{"formula": "hexagonal LAO", "sg": "No. 194", "xc": "DFT (PBEsol)", "total (electronic + ionic) dielectric constant": 72.4, "experiment": "LaAlO3 (pseudocubic, R-3c): static permittivity = 24"}